DFT results

r²SCAN with HSE06's shift gives amorphous (SnO2)0.543(ZnO)0.37(Al2O3)0.087 (remark: a learned potential made the glass) a refractive index at 633 nm of 1.998.